DFT results

La3 N1 Se3 in C2/m by r2SCAN+rVV10 shifted to the HSE06 gap => theoretical onset–gap separation (E_onset − E_gap) 0.28 eV, E_onset (direct absorption, α = 10/μm) 3.35 eV, direct contribution to the absorption coefficient at 589 nm 0.00 per μm, η_max of an ideal 0.5 μm thick solar cell (direct transitions only) 11.2 %
Mg1 O10 V4 in Pm by r2SCAN+U shifted to the HSE06 gap => theoretical onset–gap separation (E_onset − E_gap) 0.06 eV, E_onset (direct absorption, α = 10/μm) 2.81 eV, direct contribution to the absorption coefficient at 589 nm 0.00 per μm, η_max of an ideal 0.5 μm thick solar cell (direct transitions only) 10.4 %
Br4 In1 K1 Tl2 in P2/m by r2SCAN+rVV10 shifted to the HSE06 gap => theoretical onset–gap separation (E_onset − E_gap) 0.08 eV, E_onset (direct absorption, α = 10/μm) 3.31 eV, direct contribution to the absorption coefficient at 589 nm 0.00 per μm, η_max of an ideal 0.5 μm thick solar cell (direct transitions only) 13.4 %
As3 Sc1 Sr3 in Cmce by r2SCAN+rVV10 shifted to the HSE06 gap => theoretical onset–gap separation (E_onset − E_gap) 0.19 eV, E_onset (direct absorption, α = 10/μm) 2.57 eV, direct contribution to the absorption coefficient at 589 nm 0.75 per μm, η_max of an ideal 0.5 μm thick solar cell (direct transitions only) 18.7 %
AgMoBrCl6 in P1 by r2SCAN+rVV10 shifted to the HSE06 gap => theoretical onset–gap separation (E_onset − E_gap) 0.11 eV, E_onset (direct absorption, α = 10/μm) 1.02 eV, η_max of an ideal 0.5 μm thick solar cell (direct transitions only) 24.0 %
Li4FeW3O12 in P2 by r2SCAN+U shifted to the HSE06 gap => theoretical onset–gap separation (E_onset − E_gap) 0.14 eV, E_onset (direct absorption, α = 10/μm) 4.34 eV, direct contribution to the absorption coefficient at 589 nm 0.00 per μm, η_max of an ideal 0.5 μm thick solar cell (direct transitions only) 13.6 %
RbFeSeS in Immm by r2SCAN+rVV10 shifted to the HSE06 gap => theoretical onset–gap separation (E_onset − E_gap) 0.23 eV, E_onset (direct absorption, α = 10/μm) 2.74 eV, direct contribution to the absorption coefficient at 589 nm 0.00 per μm, η_max of an ideal 0.5 μm thick solar cell (direct transitions only) 11.1 %
Cl5 Cs1 Pb1 in Immm by r2SCAN+rVV10 shifted to the HSE06 gap => theoretical onset–gap separation (E_onset − E_gap) 0.31 eV, E_onset (direct absorption, α = 10/μm) 2.73 eV, direct contribution to the absorption coefficient at 589 nm 0.00 per μm, η_max of an ideal 0.5 μm thick solar cell (direct transitions only) 11.2 %
Br3 Cl4 Cs3 Sn2 in Immm by r2SCAN+rVV10 shifted to the HSE06 gap => theoretical onset–gap separation (E_onset − E_gap) 0.00 eV, E_onset (direct absorption, α = 10/μm) 2.27 eV, direct contribution to the absorption coefficient at 589 nm 5.6 per μm, η_max of an ideal 0.5 μm thick solar cell (direct transitions only) 33.2 %
PdSBrCl in P-1 by r2SCAN+rVV10 shifted to the HSE06 gap => theoretical onset–gap separation (E_onset − E_gap) 0.16 eV, E_onset (direct absorption, α = 10/μm) 2.72 eV, direct contribution to the absorption coefficient at 589 nm 0.00 per μm, η_max of an ideal 0.5 μm thick solar cell (direct transitions only) 11.6 %
Fr1 H1 Te1 in Amm2 by r2SCAN+rVV10 shifted to the HSE06 gap => theoretical onset–gap separation (E_onset − E_gap) 1.76 eV, E_onset (direct absorption, α = 10/μm) 3.12 eV, direct contribution to the absorption coefficient at 589 nm 0.51 per μm, η_max of an ideal 0.5 μm thick solar cell (direct transitions only) 6.6 %
Li2 Sc2 Se6 U1 in C2/m by r2SCAN shifted to the HSE06 gap => theoretical onset–gap separation (E_onset − E_gap) 0.31 eV, E_onset (direct absorption, α = 10/μm) 3.38 eV, direct contribution to the absorption coefficient at 589 nm 0.00 per μm, η_max of an ideal 0.5 μm thick solar cell (direct transitions only) 13.6 %
BaS3 in Aea2 by r2SCAN+rVV10 shifted to the HSE06 gap => theoretical onset–gap separation (E_onset − E_gap) 0.54 eV, E_onset (direct absorption, α = 10/μm) 3.43 eV, direct contribution to the absorption coefficient at 589 nm 0.00 per μm, η_max of an ideal 0.5 μm thick solar cell (direct transitions only) 10.0 %
Co1 Rb1 S3 Ti1 in P21/m by r2SCAN shifted to the HSE06 gap => theoretical onset–gap separation (E_onset − E_gap) 0.11 eV, η_max of an ideal 0.5 μm thick solar cell (direct transitions only) 26.5 %
Au1 La1 S1 Te1 in Pbcm by r2SCAN+rVV10 shifted to the HSE06 gap => theoretical onset–gap separation (E_onset − E_gap) 0.52 eV, E_onset (direct absorption, α = 10/μm) 1.92 eV, direct contribution to the absorption coefficient at 589 nm 13 per μm, η_max of an ideal 0.5 μm thick solar cell (direct transitions only) 18.6 %
Ba2InAsS5 in Cmc21 by r2SCAN+rVV10 shifted to the HSE06 gap => theoretical onset–gap separation (E_onset − E_gap) 0.69 eV, E_onset (direct absorption, α = 10/μm) 2.95 eV, direct contribution to the absorption coefficient at 589 nm 0.00 per μm, η_max of an ideal 0.5 μm thick solar cell (direct transitions only) 6.9 %